{"formula": "chalcostibite CuSbS2", "sg": "Pnma", "case": "-0.8% uniaxial strain along [010]", "xc": "HSE06 hybrid DFT", "longest distance from Cu to its first shell of neighbours [Å]": 2.333, "mean transverse strain [%]": 0.229}
{"formula": "Cu2GeHgSe2Te2", "sg": "Amm2", "case": "+3.6% uniaxial strain along [100]", "xc": "r2SCAN meta-GGA", "longest distance from Cu to its first shell of neighbours [Å]": 2.602, "mean transverse strain [%]": -1.190}